Calculated properties

Calculations on holes in the valence band of GaInCu₂Te₄ (I-4) with r²SCAN+SOC (remark: The undoped crystal's own electrons and holes change the coefficient by 10 μV/K or more up to 10¹⁸ per cm³ at 600 K and up to 10¹⁹ at 900 K, and the second set's often at heavier doping and lower temperature too. Those values, of which some even have their sign reversed, hang on the gap, and on giving electrons and holes the same relaxation time. r2SCAN usually makes a gap too narrow. HSE06 gives these bands a gap of 1.00 eV) yield a highest power factor over relaxation time (with a coefficient of at least 100 microvolt per K, 600 K) of 17 ×10¹⁰ W/(m K² s) and a highest power factor over relaxation time (with a coefficient of at least 100 microvolt per K, 900 K) of 37 ×10¹⁰ W/(m K² s).